cubic Ni₂MnO₃ (space group Fm3̄m) by HSE => calculated least direct gap 2.39 eV, density 6.29 g/cm³, energy above competing phases 34 meV/atom
Ga2SnO4 (space group Ama2), holes by HSE06 with spin–orbit coupling => Seebeck coefficient at 900 K (doping 1e+18 per cm³) 814 μV/K, Seebeck coefficient at 900 K (doping 1e+19 per cm³) 616 μV/K, Seebeck coefficient at 900 K (doping 1e+20 per cm³) 417 μV/K, Seebeck coefficient at 900 K (doping 1e+21 per cm³) 219 μV/K
diamond-cubic Ge (space group Fd3̄m), oxygen–sulfur defect pair (Oᵢ–S_Ge) by HSE => binding energy (positive if they attract) (S_Ge(+2) + O_i(0) → S_Ge–O_i(+2)) 0.42 eV, binding energy (positive if they attract) (S_Ge(+1) + O_i(0) → S_Ge–O_i(+1)) 0.44 eV, binding energy (positive if they attract) (S_Ge(0) + O_i(0) → S_Ge–O_i(0)) 0.46 eV
orthorhombic BaNiH₄ (112) surface (space group Cmcm), non-spin-polarized by r²SCAN => surface energy 0.39 J/m2